AsCl$_2$K$_4$Na$_4$P in Pm by PW91 -> unit-cell volume (12 atoms) 363.0 Å³
USb2 in Pnma by DFT (r2SCAN) -> conventional cell volume (Z = 4) 336.4 Å³
O$_{12}$Pb$_2$Pt$_5$ in R$\bar{3}$ by r2SCAN+rVV10 -> unit cell volume (hexagonal axes) 858.4 Å³, number of atoms in the cell 57, volume per atom 15.06 Å³
monoclinic digallium trisulfide by DFT-PBEsol -> cell volume V (Z = 4) 431.3 Å³, volume per atom 21.56 Å³
rhombohedral barium metatitanate by DFT-PBEsol -> volume of the unit cell (hexagonal axes) 190.4 Å³, number of formula units Z 3
CaGeRu$_2$SiSr in P4mm by DFT (r2SCAN) -> conventional cell volume (6 atoms) 129.5 Å³
AcGaN in R$\bar{3}$m by DFT (r2SCAN) -> unit cell volume (hexagonal axes) 380.5 Å³, number of formula units Z 6
C$_3$Ce$_2$V$_2$ in C2/m by DFT (r2SCAN) -> unit cell volume 199.8 Å³, number of atoms in the cell 14, volume per atom 14.27 Å³
MoW in Cmmm by revPBE -> unit cell volume 64.64 Å³, number of formula units Z 2
RuMo3N4 in P-6m2 by MACE-MPA-0 (machine-learned potential) -> cell volume V (8 atoms) 79.06 Å³, volume per atom 9.883 Å³
CaINSr in R3m by DFT-PBEsol -> volume of the conventional unit cell (hexagonal axes) 288.9 Å³, number of formula units Z 3
wurtzite gallium monoarsenide in P6$_3$mc by rSCAN -> unit cell volume 91.67 Å³, number of formula units Z 2, volume per atom 22.92 Å³